compound & space group & system & method & result \\
\hline
Mg2Cu9In & R-3m & - & r2SCAN meta-GGA & electrons per atom (filled shells, Cu 3d) 9.8; band centre from the Fermi level (filled shells, Cu 3d) -3.16 eV; electrons per atom (filled shells, In 5s) 1.4; band centre from the Fermi level (filled shells, In 5s) -5.63 eV; electrons per atom (filled shells, In 5p) 2.7; band centre from the Fermi level (filled shells, In 5p) -3.48 eV \\
RbAgCu2Br4 & I222 & - & r2SCAN+rVV10 & energy above hull 45 meV/atom; cohesive energy 3.02 eV/atom; density 4.65 g/cm³ \\
La₂OSeF₂ & P6₃/m & 600 K & r2SCAN meta-GGA & frequency below which heat is carried in 100 nm grains (50%) 59 cm-1; frequency below which heat is carried in 100 nm grains (90%) 137 cm-1 \\
Ni₃CuAl₆ & P3m1 & - & SevenNet-0 (machine-learned potential) & shear modulus (Hill average) 38.54 GPa; Young's modulus (Hill average) 105.3 GPa; elastic constant C11 179.3 GPa; elastic constant C12 109.0 GPa; elastic constant C13 93.77 GPa; elastic constant C33 225.6 GPa \\
RuPt & Pmmn & 99Ru Mössbauer spectrum & r2SCAN meta-GGA & isomer shift against Ru metal (Ru) -0.16 mm/s; quadrupole coupling (Ru) 0.03 mm/s; field gradient Vzz (Ru) 0.41 ×10²¹ V/m²; field gradient's asymmetry (Ru) 0.51 \\
Sr2LaCu9 & C2/m & neutral La-on-Sr antisite, 36-atom cell & optPBE-vdW & density of states within about 0.4 eV of the Fermi level 0.544 states/eV per atom \\
MgZnTe₂ & P3m1 & - & r2SCAN+rVV10 and r2SCAN & strongest infrared line 259 cm-1; strongest infrared line's intensity 309 km/mol; total infrared intensity 810 km/mol; highest polar longitudinal frequency 295 cm-1 \\
La₂WO₆ & P2₁2₁2₁ & - & r2SCAN meta-GGA & powder d 0.07 pm/V; largest d with pump and harmonic polarised alike 0.09 pm/V; Miller ratio 0.002 pm/V \\
C₆H₁₀Br₂HgN₂S₄ & P1̄ & - & r2SCAN with spin–orbit coupling & valence spin splitting 0.00 meV; valence spin splitting coefficient α 0.00 eV Å; conduction spin splitting 0.00 meV; conduction spin splitting coefficient α 0.00 eV Å \\
CrB-type NdPt & - & - & r2SCAN meta-GGA & mean interband ε2 from 800 to 2500 nm 18 \\
Nd₄Si₂O₇Te₂S & I4₁/amd & face: (0 0 1) & r2SCAN meta-GGA & mean surface energy of the equilibrium shape 0.62 J/m²; share of the equilibrium shape on its main form of face 94 %; flatness of the equilibrium shape 1.26; elongation of the equilibrium shape 1; sphericity of the equilibrium shape 0.85; formation energy of a 5 nm particle -2.872 eV per atom \\
In₂S₂Te & Immm & in the Sc₂S₂Te lattice & r2SCAN meta-GGA & density of states within about 0.2 eV of the Fermi level 0.105 states/eV per atom \\